DFT results

compound; symmetry; theory; local magnetic moment on Al [Bohr magnetons]
trigonal Ta3Fe8Al; No. 156; r²SCAN; -0.10